DFT results

Crystal & Symmetry & Method & Result \\
\hline
TlAgCrCl6 & C2 & r2SCAN+U+rVV10 & sizes of spin moments (with spin-orbit coupling, Ag) 0.35 μB; sizes of spin moments (with spin-orbit coupling, Cr) 2.71 μB \\
CrPd6Au & P4/mmm & DFT (r2SCAN) & states at the Fermi level 1.24 per eV per atom \\